Calculated properties

formula; symmetry; system; theory; result
BaCr(PO4)2; C2/m, #12; at 300 K; r2SCAN+U; "phononic part of the thermal conductivity 3.2 W m⁻¹ K⁻¹; isotopically pure κph 3.2 W m⁻¹ K⁻¹; phonon thermal conductivity for a grain size of 100 nm 2.6 W m⁻¹ K⁻¹; thermal diffusivity of the lattice 1.6 mm²/s; volumetric heat capacity at constant volume 2.08 MJ/(m³ K); heat-capacity-weighted anharmonic linewidth-to-frequency ratio in percent 2.3"
BaSi7P10; P1, #1; at 300 K; r2SCAN; "phononic part of the thermal conductivity 4.7 W m⁻¹ K⁻¹; isotopically pure κph 4.7 W m⁻¹ K⁻¹; phonon thermal conductivity for a grain size of 100 nm 2.6 W m⁻¹ K⁻¹; thermal diffusivity of the lattice 2.9 mm²/s; volumetric heat capacity at constant volume 1.65 MJ/(m³ K); heat-capacity-weighted anharmonic linewidth-to-frequency ratio in percent 0.70"
Ba2ZnP2; Ibam, #72; at 300 K; r2SCAN+rVV10; "phononic part of the thermal conductivity 2.2 W m⁻¹ K⁻¹; isotopically pure κph 2.2 W m⁻¹ K⁻¹; phonon thermal conductivity for a grain size of 100 nm 1.5 W m⁻¹ K⁻¹; thermal diffusivity of the lattice 1.6 mm²/s; volumetric heat capacity at constant volume 1.40 MJ/(m³ K); heat-capacity-weighted anharmonic linewidth-to-frequency ratio in percent 2.6"
α-AgCuPO4; -; at 300 K; r2SCAN; "phonon thermal conductivity along the a axis 1.0 W m⁻¹ K⁻¹; κL along b 1.4 W m⁻¹ K⁻¹; lattice thermal conductivity κl in the c direction 1.2 W m⁻¹ K⁻¹"